triclinic C10H11BrN4 (space group P-1) was studied in r2SCAN+rVV10, where its shear modulus equals 4.6 GPa, its Young's modulus equals 12.3 GPa, its Poisson ratio equals 0.34, its density equals 1.69 g/cm³, its hydrostatic bulk modulus equals 12.0 GPa and its universal anisotropy index equals 2.9. La5Ru19As12 (space group P-62m) was studied in r²SCAN, where its shear modulus equals 75 GPa and its Young's modulus equals 199 GPa. Within r2SCAN+U, CaZn3V4O12 (space group P-1) is found to have a shear modulus of 104 GPa, a Young's modulus of 269 GPa, a Poisson ratio of 0.29, a density of 5.28 g/cm³, a hydrostatic bulk modulus of 218 GPa and a universal anisotropy index of 0.22. monoclinic Fe8Co2Ge (space group C2/m) was studied in r²SCAN, where its shear modulus equals 92 GPa and its Young's modulus equals 235 GPa. Within r2SCAN+D4, orthorhombic La4SbO4I (space group Cmmm) is found to have a shear modulus of 34 GPa and a Young's modulus of 87 GPa. Within r²SCAN, trigonal Y2ZrN3 (space group P-3m1) is found to have a shear modulus of 147 GPa and a Young's modulus of 354 GPa. Within r²SCAN, cubic PtGaSn (space group F-43m) is found to have a shear modulus of 28.2 GPa, a Young's modulus of 78.5 GPa, a Poisson ratio of 0.39, a density of 10.6 g/cm³, a hydrostatic bulk modulus of 118 GPa and a universal anisotropy index of 0.00. hexagonal LaZrNi4Ga2 (space group P-6m2) was studied in r²SCAN, where its shear modulus equals 34.8 GPa, its Young's modulus equals 94.9 GPa, its Poisson ratio equals 0.36, its density equals 7.78 g/cm³, its hydrostatic bulk modulus equals 114 GPa and its universal anisotropy index equals 0.37. Within r²SCAN, trigonal Ra4Ba4PtHf7O24 (space group P-3m1) is found to have a shear modulus of 76 GPa and a Young's modulus of 194 GPa. Within r²SCAN, orthorhombic Mg2InPN4 (space group Pmn2_1) is found to have a shear modulus of 83.8 GPa, a Young's modulus of 213 GPa, a Poisson ratio of 0.27, a density of 4.37 g/cm³, a hydrostatic bulk modulus of 157 GPa and a universal anisotropy index of 0.06. Sr2MnTiO5 (space group Ima2) was studied in r2SCAN+U, where its shear modulus equals 60.3 GPa, its Young's modulus equals 155 GPa, its Poisson ratio equals 0.29, its density equals 4.82 g/cm³, its hydrostatic bulk modulus equals 119 GPa and its universal anisotropy index equals 0.20. Within r²SCAN, tetragonal V3MnRu2 (space group P4/mmm) is found to have a shear modulus of 100 GPa, a Young's modulus of 252 GPa, a Poisson ratio of 0.25, a density of 8.54 g/cm³, a hydrostatic bulk modulus of 171 GPa and a universal anisotropy index of 0.01. monoclinic KDy(SO4)2·H2O (space group P2_1/c) was studied in r²SCAN, where its shear modulus equals 21.3 GPa, its Young's modulus equals 54.5 GPa, its Poisson ratio equals 0.28, its density equals 3.67 g/cm³, its hydrostatic bulk modulus equals 37.5 GPa and its universal anisotropy index equals 1.6. Within r²SCAN, triclinic Mg4Sb2O9 (space group P-1) is found to have a shear modulus of 84.2 GPa, a Young's modulus of 213 GPa, a Poisson ratio of 0.26, a density of 4.94 g/cm³, a hydrostatic bulk modulus of 150 GPa and a universal anisotropy index of 0.20. trigonal Ti3NbAl2C2 (space group P3m1) was studied in r²SCAN, where its shear modulus equals 125 GPa, its Young's modulus equals 297 GPa, its Poisson ratio equals 0.19, its density equals 4.66 g/cm³, its hydrostatic bulk modulus equals 157 GPa and its universal anisotropy index equals 0.02. Within r²SCAN, orthorhombic BaTm2Te4 (space group Pnma) is found to have a shear modulus of 24 GPa and a Young's modulus of 61 GPa. Within r²SCAN, HfZrAs2Se2 (space group Imm2) is found to have a shear modulus of 69.7 GPa, a Young's modulus of 170 GPa, a Poisson ratio of 0.22, a density of 7.83 g/cm³, a hydrostatic bulk modulus of 100 GPa and a universal anisotropy index of 0.36. Within r²SCAN, Zn2NI (space group Pnma) is found to have a shear modulus of 24.7 GPa, a Young's modulus of 65.5 GPa, a Poisson ratio of 0.33, a density of 5.69 g/cm³, a hydrostatic bulk modulus of 62.3 GPa and a universal anisotropy index of 0.96. Within r2SCAN+U, monoclinic LiNi4O8 (space group C2/m) is found to have a shear modulus of 46 GPa and a Young's modulus of 115 GPa. Within r²SCAN, Pd5TlP (space group P4/mmm) is found to have a shear modulus of 53.8 GPa, a Young's modulus of 145 GPa, a Poisson ratio of 0.35, a density of 11.5 g/cm³, a hydrostatic bulk modulus of 160 GPa and a universal anisotropy index of 0.99. monoclinic AgCd2AlSe2S2 (space group Cm) was studied in r2SCAN+rVV10, where its shear modulus equals 15 GPa and its Young's modulus equals 41 GPa. Within r²SCAN, Sc3MgNi4 (space group R-3m) is found to have a shear modulus of 47 GPa and a Young's modulus of 124 GPa. rhombohedral SrBi2O3(TeO3) (space group R3) was studied in r²SCAN, where its shear modulus equals 16.7 GPa, its Young's modulus equals 42.5 GPa, its Poisson ratio equals 0.27, its density equals 6.92 g/cm³, its hydrostatic bulk modulus equals 19.5 GPa and its universal anisotropy index equals 4.8. Within r²SCAN, HfTiAs2 (space group P-3m1) is found to have a shear modulus of 76.2 GPa, a Young's modulus of 191 GPa, a Poisson ratio of 0.25, a density of 8.42 g/cm³, a hydrostatic bulk modulus of 128 GPa and a universal anisotropy index of 0.74. Within r2SCAN+rVV10, tetragonal ZrNb2WO4(AsO4)4 (space group I4) is found to have a shear modulus of 58 GPa and a Young's modulus of 137 GPa. Within r²SCAN, monoclinic SrLaCuGaO5 (space group Cc) is found to have a shear modulus of 55.0 GPa, a Young's modulus of 143 GPa, a Poisson ratio of 0.30, a density of 5.96 g/cm³, a hydrostatic bulk modulus of 120 GPa and a universal anisotropy index of 0.16. tetragonal LaNb4O6 (space group P4/mmm) was studied in r²SCAN, where its shear modulus equals 115 GPa, its Young's modulus equals 292 GPa, its Poisson ratio equals 0.28, its density equals 7.20 g/cm³, its hydrostatic bulk modulus equals 215 GPa and its universal anisotropy index equals 0.33. Within r2SCAN+U, monoclinic BaCuFeF7 (space group C2) is found to have a shear modulus of 25.1 GPa, a Young's modulus of 66.8 GPa, a Poisson ratio of 0.33, a density of 4.93 g/cm³, a hydrostatic bulk modulus of 66.0 GPa and a universal anisotropy index of 0.88. Within r²SCAN, monoclinic Ni7Pt3 (space group C2/m) is found to have a shear modulus of 94.0 GPa, a Young's modulus of 247 GPa, a Poisson ratio of 0.32, a density of 13.6 g/cm³, a hydrostatic bulk modulus of 224 GPa and a universal anisotropy index of 0.42. Within r²SCAN, tetragonal Cu2GaAlSe4 (space group I-4) is found to have a shear modulus of 32 GPa and a Young's modulus of 83 GPa. tetragonal Li9Be2As2O2Cl3 (space group I4/mmm) was studied in SCAN, where its shear modulus equals 36 GPa and its Young's modulus equals 86 GPa. MgIn2SnO6 (space group R3) was studied in r²SCAN, where its shear modulus equals 76.8 GPa, its Young's modulus equals 199 GPa, its Poisson ratio equals 0.30, its density equals 6.51 g/cm³, its hydrostatic bulk modulus equals 161 GPa and its universal anisotropy index equals 0.15.